Computed values

Q: What does r²SCAN give for orthorhombic Sr3Ge5 in Fdd2?
A: The average QTAIM atomic volume of Sr is 20.4 Å3 and the average QTAIM atomic volume of Ge is 31.0 Å3.

Q: What does LDA give for the (101) surface of tetragonal ThCr2Si2C in P4/mmm (spin polarization neglected)?
A: The surface energy per unit area is 2.39 J/m².

Q: What does r²SCAN+U give for V2O3F3 in P1?
A: The Pugh ratio (K/G) is 0.70, the longitudinal sound velocity is 5.17 km/s, the transverse speed of sound is 3.62 km/s, the average sound velocity is 3.93 km/s, the Debye characteristic temperature is 506 K and the theoretical minimum κ_L is 1.3 W m⁻¹ K⁻¹.

Task: estimate the r²SCAN shifted to the HSE06 gap result for monoclinic RbC2AsO6 in C2/c.
Answer: E_onset (direct absorption, α = 1/μm) 6.31 eV, computed blueshift of the absorption onset from the bandgap 0.11 eV, E_onset (direct absorption, α = 10/μm) 6.39 eV, direct absorption coefficient at 589 nm 0.00 per μm and ideal solar cell efficiency for a 0.5 μm thick absorber with direct absorption only 0.0 %

Q: What does HSE06 give for face-centered cubic zirconium?
A: The S-wave velocity of the polycrystalline material is 2.535 km/s and the Debye temperature (elastic) is 294.8 K.
Experiment gives Zr (P63/mmc) a Debye temperature of 291 K (low-temperature value). Experiment gives Zr (hexagonal, P63/mmc) a transverse speed of sound of 2250 m/s (298 K).

Q: What does r²SCAN give for MgRuRh6 in P4/mmm?
A: The average Bader charge of Mg is 1.61 e, the average Bader charge of Ru is 0.27 e and the average Bader charge of Rh is -0.31 e.

Task: estimate the r²SCAN result for orthorhombic lanthanum nickel dicarbide in Amm2.
Answer: resistivity temperature coefficient α at 300 K 0.42 % per K, resistivity ρ at T = 77 K 8.3 μΩ·cm, ρ_wire (8 nm, 300 K, best of three axes) 72 μΩ·cm, current-weighted average electron MFP ⟨ℓ⟩ at 300 K 2.4 nm, Drude lifetime τ_D at T = 300 K 6.2 fs and Wiedemann–Franz estimate of κ_e at T = 300 K 9.2 W m⁻¹ K⁻¹

Q: What does HSE06 give for cubic BaFeO3 in Pm-3m?
A: The computed single-spin-channel band gap is 1.94 eV.

Q: What does AM05 give for h-zirconium ruthenium phosphide?
A: The formation energy from the elements is -1.20 eV/atom.

Task: estimate the r²SCAN result for monoclinic Y6As3PS2 in C2/m.
Answer: real part ε_1 of the complex permittivity for 633 nm light 6.6 and imaginary permittivity ε″ at 633 nm 3.5

Task: estimate the r²SCAN result for rhombohedral Sc7BCl12 in R3 (at T = 300 K).
Answer: cutoff frequency for 50% of the phonon heat transport in 100 nm grains 52 cm-1 and cutoff frequency for 90% of the phonon heat transport in 100 nm grains 123 cm-1

Q: What does r²SCAN give for Hf2VMn3 in R-3m?
A: The average Bader charge of Hf is 1.12 e, the average Bader charge of V is 0.10 e and the average Bader charge of Mn is -0.78 e.

Q: What does r²SCAN give for tetragonal CaBe2PAs in I4mm (constrained to the SrBe2PAs lattice)?
A: The computed bandgap energy is 1.09 eV.

Q: What does r²SCAN+rVV10 shifted to the HSE06 gap give for orthorhombic In(NH3)F3 in Aem2?
A: The refractive index in the long-wavelength limit is 1.49, the high-frequency dielectric constant is 2.22, the index of refraction at 589 nm is 1.50, the birefringence in the long-wavelength limit is 0.016, the birefringence Δn at 589 nm is 0.018 and the V_d is 72.

Task: estimate the r²SCAN result for SrZr3N4 in P63/mmc.
Answer: compression modulus 204 GPa

Q: What does r²SCAN+rVV10 give for C2H8N6NiS2 in P21/c?
A: The computed minimum direct band gap is 1.84 eV.

Q: What does r²SCAN+rVV10 give for Cr (111)/Bi2O3 (10-1) (remark: this method failed a lab check: work of separation)?
A: The ideal work of separation (W_sep) is 3.20 J/m².

Q: What does r²SCAN give for orthorhombic ZrAlGe in Cmcm?
A: The average imaginary part of the interband relative permittivity (800–2500 nm) is 21.

Q: What does r²SCAN give for the (11-26) surface of ZnHfO3 in R-3c?
A: The surface energy per unit area is 1.38 J/m².

Task: estimate the PBEsol result for ScReNi4 in F-43m.
Answer: formation energy from the elements -0.12 eV/atom

Task: estimate the r²SCAN result for monoclinic Pb2Cd2S3Te in Pm.
Answer: computed bandgap energy 1.33 eV

Q: What does r²SCAN give for SrLaPt2Zn2 in P-3m1?
A: The lanthanum 5d occupation number per atom is 2.3, the band center ε_5d − E_F of occupied La states is -2.84 eV, the lanthanum 4f occupation number per atom is 0.2, the band center ε_4f − E_F of occupied La states is -2.28 eV, the platinum 5d occupation number per atom is 9.3 and the band center ε_5d − E_F of occupied Pt states is -3.18 eV.

Q: What does r²SCAN give for orthorhombic Ca4AuZn3 in Pmm2?
A: The gold 5d occupation number per atom is 9.8, the band center ε_5d − E_F of occupied Au states is -4.93 eV, the zinc 3d occupation number per atom is 10 and the band center ε_3d − E_F of occupied Zn states is -7.41 eV.

Task: estimate the r²SCAN result for monoclinic Na3Ho2ErS6 in C2/m.
Answer: volume per atom 22.3 Å³ per atom